DFT-r2SCAN gives In2SnTe4S (space group #1) (remark: doubtful: it relaxed to a cell whose proportions differ from the given one's by over 8%) a mean electron effective mass of 0.26 m_e.
r²SCAN+rVV10 gives CuCrP2S6 (space group #14) a formation energy of -0.5 eV/atom.